Crystal  Space group  System  Method  Result
Ba2F6Zn  P-3m1  -  DD-RSH-CAM  theoretical min. direct gap 12.19 eV
HfS2  P-3m1  on the lattice of HfSe2  HSE06 hybrid DFT  theoretical min. direct gap 2.873 eV
AlIrMgTi  F-43m  +2.4% (001) biaxial strain  GGA-PBEsol  theoretical min. direct gap 1.238 eV
LaO4Ta  I41/a  -  HSE12s  theoretical min. direct gap 6.674 eV
BrClIn2O8Sb4  I4/mmm  -  GGA-PBEsol  theoretical min. direct gap 1.612 eV
Ga2SSb2Se5  Cm  uniaxially strained by -0.75% along [001]  HSE06+D3  theoretical min. direct gap 1.090 eV; strain-induced change in total energy 0.317 meV atom⁻¹; axial stress under uniaxial loading (tensile positive) -0.467 GPa
P2SeTe2  R-3m  same cell size and shape as Te2As2Se  r2SCANh  theoretical min. direct gap 0.997 eV
AgKTe  P63/mmc  -  HSE06 hybrid DFT  theoretical min. direct gap 1.300 eV
Rb3SbF6  R3  -  HSE06 hybrid DFT  theoretical min. direct gap 5.711 eV
CdCsInP2  C2/m  (100) surface, 6.8 Å thick layer  r2SCAN meta-GGA  theoretical min. direct gap 1.246 eV
Ca4SSe3  Cmmm  -1.2% (001) biaxial strain  DD-RSH-CAM  theoretical min. direct gap 3.593 eV
Cl3RbSr  R-3  -  HSE06 hybrid DFT  theoretical min. direct gap 6.589 eV
Ag2AsAu2F  Fdd2  (010) surface, 7.1 Å thick layer  HSE06 hybrid DFT  theoretical min. direct gap 0.917 eV
PF3  Ama2  -  rev-vdW-DF2  theoretical min. direct gap 5.792 eV
Mg6O8Sn  Fm-3m  -1.5% (001) biaxial strain  LAK  theoretical min. direct gap 4.994 eV
CaMgSe2  P4/mmm  -1% (100) biaxial strain  HSE06 hybrid DFT  theoretical min. direct gap 2.257 eV